DFT results

Li3AlTe3 [P1] by r2SCAN+rVV10 → unit cell volume (28 atoms) 733.3 Å³
Au6PbBi [Pmm2] by PET-MAD-S 1.6 (machine-learned potential) (remark: doubtful: it relaxed to a cell whose proportions differ from the given one's by over 8%) → unit cell volume (8 atoms) 171.0 Å³, volume per atom 21.37 Å³
In2Au3Pd3 [Pmmm] by r2SCAN meta-GGA → unit cell volume 136.2 Å³, number of formula units Z 1, volume per atom 17.02 Å³
Pb2Hg3Te5 [I-4m2] by DFT (PBEsol) → unit cell volume 779.9 Å³, number of atoms in the cell 20
Pb2In2KCs [P4mm] by r2SCAN+rVV10 → unit cell volume 221.4 Å³, number of formula units Z 1
GaNi6Si [P4/mmm] by r2SCAN meta-GGA → unit cell volume 85.76 Å³, number of atoms in the cell 8
PtPdGe2 [P2_1/m] by r2SCAN meta-GGA → unit cell volume 130.5 Å³, number of atoms in the cell 8, volume per atom 16.31 Å³
pyrochlore Y2Hf2O7 [Fd-3m] by r2SCAN+rVV10 → unit cell volume (Z = 8) 1134 Å³
CaPd2P2 [Fmmm] by DFT-LDA → unit cell volume 318.8 Å³, number of formula units Z 4
LiAlH4 [I41/a] by r2SCAN meta-GGA → unit cell volume (Z = 4) 214.1 Å³, volume per atom 8.920 Å³
MoNiB [Cmcm] by r2SCAN meta-GGA → unit cell volume 124.4 Å³, number of atoms in the cell 12, volume per atom 10.37 Å³
MgCa2Rb3Cl9 [P-3m1] by r2SCAN+rVV10 → unit cell volume (15 atoms) 422.6 Å³
VNbN [P4/nmm] by r2SCAN+SOC → unit cell volume 69.83 Å³, number of formula units Z 2
SbGaSe2Te [R3m] by PBE+D3(BJ) → unit cell volume (hexagonal axes, Z = 3) 375.8 Å³
TiTlPb [Fddd] by r2SCAN meta-GGA → unit cell volume (Z = 16) 1175 Å³
Y2Zr3Al3 [Amm2] by DFT (PBE) → unit cell volume (Z = 2) 360.7 Å³
TlMgAs [F-43m] by r2SCAN+rVV10 → unit cell volume 294.4 Å³, number of atoms in the cell 12
Cd3MgTe4 [R3m] by rev-vdW-DF2 → unit cell volume (hexagonal axes) 857.4 Å³, number of formula units Z 3
Ca3PIBr2 [P4/mmm] by B1WC → unit cell volume 207.2 Å³, number of atoms in the cell 7
CuNb [R-3m] by DFT (PBE) → unit cell volume (hexagonal axes, Z = 3) 93.12 Å³, volume per atom 15.52 Å³
Al4AsSb3 [Pmm2] by r2SCAN50 → unit cell volume 215.2 Å³, number of formula units Z 1
ordered Sr0.5Ca0.5As [P-6m2] by DFT (PBEsol) → unit cell volume 111.7 Å³, number of atoms in the cell 4
PdPt2CoSi4 [Pm] by r2SCAN meta-GGA → unit cell volume 112.6 Å³, number of formula units Z 1
Cu2AgAsSe4 [I-42m] by SevenNet-l3i5 (machine-learned potential) → unit cell volume 376.7 Å³, number of atoms in the cell 16